Calculated properties

- CdI2-type HfS2: r²SCAN+rVV10 theoretical density 6.00 g/cm³, energy above the lowest-energy combination of other phases -87 meV per atom, cohesive energy of the solid 6.09 eV per atom [measured: density = 6.18 g/cm³ (pycnometry)]
- Zn2Sb3Br in C2/c: HSE06 net magnetic moment μ 0.0 μB/atom